First-principles data

MACE-MPA-0 (machine-learned potential) gives Li2O (Pnma) a unit cell volume of 97.11 Å³, a number of formula units Z of 4 and a volume per atom of 8.093 Å³. PBE predicts that La₂NiSe₆Zn (No. 148) has a unit cell volume (hexagonal axes, Z = 3) of 690.0 Å³ and a volume per atom of 23.00 Å³. r2SCAN gives Al₄FeMn₃ (No. 139) a unit cell volume of 218.2 Å³, a number of formula units Z of 2 and a volume per atom of 13.64 Å³. r2SCAN predicts that In₃Li₇O₈ (No. 164) has a unit cell volume (Z = 1) of 180.5 Å³. r2SCAN predicts that sodium orthoantimonate (No. 13) has a unit cell volume of 193.9 Å³ and a number of atoms in the cell of 16. r2SCAN gives TiW2 (Fd-3m) a unit cell volume of 411.6 Å³ and a number of atoms in the cell of 24. optPBE-vdW predicts that HgSc₂SeTe₃ (No. 1) has a unit cell volume (Z = 1) of 251.8 Å³. MACE-MPA-0+D3(BJ) (machine-learned potential) gives GaInO₃ (No. 155) a unit cell volume (hexagonal axes, 30 atoms) of 340.6 Å³. LDA gives IrPt₃ (No. 221) a unit cell volume (Z = 1) of 57.88 Å³. r2SCAN predicts that FeNi₂ (No. 62) has a unit cell volume (Z = 4) of 132.2 Å³. CHGNet 0.3.0 (machine-learned potential) gives fcc Fe (Fm-3m) (remark: not the ground state) a unit cell volume of 42.71 Å³ and a number of atoms in the cell of 4. SevenNet-0 (machine-learned potential) gives Hg2Cd3Se5 (R3m) a unit cell volume (hexagonal axes) of 909.5 Å³ and a number of formula units Z of 3. r2SCAN gives Ba₄CuZn (No. 123) a unit cell volume of 252.6 Å³ and a number of atoms in the cell of 6. OFR2 gives HfNb₈Ti (No. 65) a unit cell volume (20 atoms) of 357.8 Å³ and a volume per atom of 17.89 Å³. r2SCAN gives Ag₄BaGe₂ (No. 166) a unit cell volume (hexagonal axes) of 465.6 Å³ and a number of formula units Z of 3. MS0 predicts that Cs₂OSb₂Te₃ (No. 1) has a unit cell volume of 330.9 Å³ and a number of formula units Z of 1. r2SCAN gives HfNaScSe₄ (No. 11) a unit cell volume of 370.0 Å³ and a number of atoms in the cell of 14. r2SCAN gives Ba₂OS (No. 9) a unit cell volume of 917.2 Å³ and a number of formula units Z of 8. PBEsol predicts that Au₃SiY₂ (No. 25) has a unit cell volume of 121.6 Å³ and a number of atoms in the cell of 6. r2SCAN gives PReZr (No. 189) a unit cell volume of 139.7 Å³, a number of formula units Z of 3 and a volume per atom of 15.52 Å³. r2SCAN predicts that As₂UY (No. 227) has a unit cell volume (64 atoms) of 1610 Å³ and a volume per atom of 25.16 Å³. PBEsol predicts that GeSi₃ (No. 156) has a unit cell volume of 82.47 Å³, a number of atoms in the cell of 4 and a volume per atom of 20.62 Å³. r2SCAN predicts that In₃O₈ScSr₂ (No. 166) has a unit cell volume (hexagonal axes) of 627.5 Å³ and a number of atoms in the cell of 42. r2SCAN predicts that HfMg₄Ni₈Zr₃ (No. 139) has a unit cell volume of 478.7 Å³, a number of formula units Z of 2 and a volume per atom of 14.96 Å³.